{"compound": "Al6BP7", "space_group": "R3m", "method": "PBEsol", "lowest q = 0 optical phonon frequency ν_opt (minus sign if imaginary) [1/cm]": 55.67, "mean κ_lat (T = 300 K) [W m⁻¹ K⁻¹]": 17.53, "lattice thermal conductivity perpendicular to the c axis at 300 K [W m⁻¹ K⁻¹]": 17.14, "phonon thermal conductivity along the c-axis at 300 K [W m⁻¹ K⁻¹]": 18.31, "orientation-averaged phonon thermal conductivity at 300 K for isotopically pure material [W m⁻¹ K⁻¹]": 17.54}
{"compound": "LaRu2SiAs", "space_group": "No. 107", "system": "+1% biaxial strain in the (001) plane, other dimensions held", "method": "HSE06", "lowest q = 0 optical phonon frequency ν_opt (minus sign if imaginary) [1/cm]": 115.0}
{"compound": "AsTeCl", "space_group": "No. 186", "method": "r²SCAN+D3(BJ)", "lowest q = 0 optical phonon frequency ν_opt (minus sign if imaginary) [1/cm]": 24.97}
{"compound": "TiIrCu", "space_group": "No. 63", "system": "at 5 GPa", "method": "r2SCAN", "lowest q = 0 optical phonon frequency ν_opt (minus sign if imaginary) [1/cm]": 10.48}